Simulation summary

Compound  Symmetry  Functional  Result
Hg3Tl6SeS2  C2/m, #12  r2SCAN+rVV10  principal EFG component Vzz at the Se site -5.10 ×10²¹ V/m²; (Vxx − Vyy)/Vzz at the Se site 0.38; principal EFG component Vzz at the S site -2.08 ×10²¹ V/m²; (Vxx − Vyy)/Vzz at the S site 0.06; size of the S NMR quadrupolar coupling CQ 3.49 MHz; maximum sulfur nuclear quadrupole resonance (NQR) frequency 1.74 MHz
AgSbS3  R-3, #148  r2SCAN+rVV10  principal EFG component Vzz at the Ag site 15.1 ×10²¹ V/m²; (Vxx − Vyy)/Vzz at the Ag site 0.00; principal EFG component Vzz at the Sb site -0.26 ×10²¹ V/m²; (Vxx − Vyy)/Vzz at the Sb site 0.00; size of the Sb NMR quadrupolar coupling CQ 3.45 MHz; maximum antimony nuclear quadrupole resonance (NQR) frequency 1.03 MHz
YNiIr2B  P4/mmm, #123  r²SCAN  principal EFG component Vzz at the Y site -4.56 ×10²¹ V/m²; (Vxx − Vyy)/Vzz at the Y site 0.00; principal EFG component Vzz at the Ni site 3.99 ×10²¹ V/m²; (Vxx − Vyy)/Vzz at the Ni site 0.00; size of the Ni NMR quadrupolar coupling CQ 15.6 MHz; maximum nickel nuclear quadrupole resonance (NQR) frequency 7.82 MHz
CsKGeS3  C2/m, #12  r2SCAN+rVV10  principal EFG component Vzz at the Cs site 4.72 ×10²¹ V/m²; (Vxx − Vyy)/Vzz at the Cs site 0.25; size of the Cs NMR quadrupolar coupling CQ 0.392 MHz; maximum cesium nuclear quadrupole resonance (NQR) frequency 0.083 MHz; principal EFG component Vzz at the K site -0.93 ×10²¹ V/m²; (Vxx − Vyy)/Vzz at the K site 0.39
Ra2CePdO6  Fm-3m, #225  r²SCAN  principal EFG component Vzz at the Ra site 0.00 ×10²¹ V/m²; principal EFG component Vzz at the Ce site 0.00 ×10²¹ V/m²; principal EFG component Vzz at the Pd site 0.00 ×10²¹ V/m²; principal EFG component Vzz at the O site 10.9 ×10²¹ V/m²; (Vxx − Vyy)/Vzz at the O site 0.00; size of the O NMR quadrupolar coupling CQ 6.77 MHz
La2PdAu3Sn2  P3m1, #156  r²SCAN  principal EFG component Vzz at the Pd site 3.11 ×10²¹ V/m²; (Vxx − Vyy)/Vzz at the Pd site 0.00; size of the Pd NMR quadrupolar coupling CQ 49.7 MHz; maximum palladium nuclear quadrupole resonance (NQR) frequency 14.9 MHz
Ca2Co4Ge3P  P4mm  r²SCAN  principal EFG component Vzz at the P site 5.08 ×10²¹ V/m²; (Vxx − Vyy)/Vzz at the P site 0.00
Sc6Au5Zn  Cmmm, #65  r²SCAN  principal EFG component Vzz at the Zn site 1.63 ×10²¹ V/m²; (Vxx − Vyy)/Vzz at the Zn site 0.96; size of the Zn NMR quadrupolar coupling CQ 4.82 MHz; maximum zinc nuclear quadrupole resonance (NQR) frequency 1.28 MHz
Ba3MgRhO6  R-3c  r²SCAN  principal EFG component Vzz at the Ba site 12.5 ×10²¹ V/m²; (Vxx − Vyy)/Vzz at the Ba site 0.39; size of the Ba NMR quadrupolar coupling CQ 71.1 MHz; maximum barium nuclear quadrupole resonance (NQR) frequency 36.4 MHz; principal EFG component Vzz at the Mg site -1.65 ×10²¹ V/m²; (Vxx − Vyy)/Vzz at the Mg site 0.12
CsCuZrTeS2  Cmcm, #63  r2SCAN+rVV10  principal EFG component Vzz at the Te site -2.09 ×10²¹ V/m²; (Vxx − Vyy)/Vzz at the Te site 0.89; principal EFG component Vzz at the S site 3.65 ×10²¹ V/m²; (Vxx − Vyy)/Vzz at the S site 0.63; size of the S NMR quadrupolar coupling CQ 6.13 MHz; maximum sulfur nuclear quadrupole resonance (NQR) frequency 3.26 MHz
CaHf15O31  P1, #1  r²SCAN  principal EFG component Vzz at the Ca site 5.46 ×10²¹ V/m²; (Vxx − Vyy)/Vzz at the Ca site 0.34; size of the Ca NMR quadrupolar coupling CQ 5.39 MHz; maximum calcium nuclear quadrupole resonance (NQR) frequency 1.14 MHz
LiBi3O4Br2  Amm2  r²SCAN  principal EFG component Vzz at the Li site 0.29 ×10²¹ V/m²; (Vxx − Vyy)/Vzz at the Li site 0.02; size of the Li NMR quadrupolar coupling CQ 0.277 MHz; maximum lithium nuclear quadrupole resonance (NQR) frequency 0.139 MHz; principal EFG component Vzz at the O site -5.77 ×10²¹ V/m²; (Vxx − Vyy)/Vzz at the O site 0.15
KAlGe3O8  Cm, #8  r²SCAN  principal EFG component Vzz at the K site 3.09 ×10²¹ V/m²; (Vxx − Vyy)/Vzz at the K site 0.46; size of the K NMR quadrupolar coupling CQ 4.50 MHz; maximum potassium nuclear quadrupole resonance (NQR) frequency 2.33 MHz; principal EFG component Vzz at the Al site 1.00 ×10²¹ V/m²; (Vxx − Vyy)/Vzz at the Al site 0.92
Pd8ZnAl2  Immm, #71  r²SCAN  principal EFG component Vzz at the Zn site 1.06 ×10²¹ V/m²; (Vxx − Vyy)/Vzz at the Zn site 0.16; size of the Zn NMR quadrupolar coupling CQ 3.12 MHz; maximum zinc nuclear quadrupole resonance (NQR) frequency 0.933 MHz; principal EFG component Vzz at the Al site 0.39 ×10²¹ V/m²; (Vxx − Vyy)/Vzz at the Al site 0.68
La2W3O12  C2/c, #15  r²SCAN  principal EFG component Vzz at the La site -5.48 ×10²¹ V/m²; (Vxx − Vyy)/Vzz at the La site 0.17; size of the La NMR quadrupolar coupling CQ 27.3 MHz; maximum lanthanum nuclear quadrupole resonance (NQR) frequency 5.83 MHz
C13H11BrO2  P21, #4  r2SCAN+rVV10  principal EFG component Vzz at the Br site 72.7 ×10²¹ V/m²; (Vxx − Vyy)/Vzz at the Br site 0.07; size of the Br NMR quadrupolar coupling CQ 543 MHz; maximum bromine nuclear quadrupole resonance (NQR) frequency 272 MHz
YIr2AlB  Cmcm, #63  r²SCAN  principal EFG component Vzz at the B site -2.27 ×10²¹ V/m²; (Vxx − Vyy)/Vzz at the B site 0.07; size of the B NMR quadrupolar coupling CQ 2.23 MHz; maximum boron nuclear quadrupole resonance (NQR) frequency 1.12 MHz
inverse spinel Zn2SnO4  P4122, #91  r²SCAN  principal EFG component Vzz at the Sn site 3.02 ×10²¹ V/m²; (Vxx − Vyy)/Vzz at the Sn site 0.85
BiMnInO6  P-31c, #163  r2SCAN+U  principal EFG component Vzz at the Bi site 17.5 ×10²¹ V/m²; (Vxx − Vyy)/Vzz at the Bi site 0.02; size of the Bi NMR quadrupolar coupling CQ 178 MHz; maximum bismuth nuclear quadrupole resonance (NQR) frequency 29.7 MHz; principal EFG component Vzz at the Mn site -0.16 ×10²¹ V/m²; (Vxx − Vyy)/Vzz at the Mn site 0.26
Sc8As3P3S  R-3m, #166  r²SCAN  principal EFG component Vzz at the As site 1.75 ×10²¹ V/m²; (Vxx − Vyy)/Vzz at the As site 0.97; size of the As NMR quadrupolar coupling CQ 13.2 MHz; maximum arsenic nuclear quadrupole resonance (NQR) frequency 7.56 MHz; principal EFG component Vzz at the P site -0.64 ×10²¹ V/m²; (Vxx − Vyy)/Vzz at the P site 0.87
RuSn6Bi2  P-62m, #189  r2SCAN+rVV10  principal EFG component Vzz at the Ru site -0.51 ×10²¹ V/m²; (Vxx − Vyy)/Vzz at the Ru site 0.00; size of the Ru NMR quadrupolar coupling CQ 5.65 MHz; maximum ruthenium nuclear quadrupole resonance (NQR) frequency 1.69 MHz; principal EFG component Vzz at the Bi site -24.3 ×10²¹ V/m²; (Vxx − Vyy)/Vzz at the Bi site 0.00
CaCo2PtSi2  Imma, #74  r²SCAN  principal EFG component Vzz at the Ca site 2.02 ×10²¹ V/m²; (Vxx − Vyy)/Vzz at the Ca site 0.26; size of the Ca NMR quadrupolar coupling CQ 1.99 MHz; maximum calcium nuclear quadrupole resonance (NQR) frequency 0.423 MHz; principal EFG component Vzz at the Co site 3.84 ×10²¹ V/m²; (Vxx − Vyy)/Vzz at the Co site 0.23
Ti3TaMo  C2/m, #12  r²SCAN  principal EFG component Vzz at the Ta site 8.78 ×10²¹ V/m²; (Vxx − Vyy)/Vzz at the Ta site 0.16; size of the Ta NMR quadrupolar coupling CQ 673 MHz; maximum tantalum nuclear quadrupole resonance (NQR) frequency 144 MHz; principal EFG component Vzz at the Mo site 6.03 ×10²¹ V/m²; (Vxx − Vyy)/Vzz at the Mo site 0.06
Na2Ni(CO3)(SO4)  P21/m, #11  r2SCAN+U  principal EFG component Vzz at the Na site 1.07 ×10²¹ V/m²; (Vxx − Vyy)/Vzz at the Na site 0.72; size of the Na NMR quadrupolar coupling CQ 2.70 MHz; maximum sodium nuclear quadrupole resonance (NQR) frequency 1.46 MHz; principal EFG component Vzz at the Ni site 4.44 ×10²¹ V/m²; (Vxx − Vyy)/Vzz at the Ni site 0.03